Calculated properties

r2SCAN run on Pd4PbAs3 (palladium lead arsenide) [#44] finished: cell volume V (16 atoms) = 294.2 Å³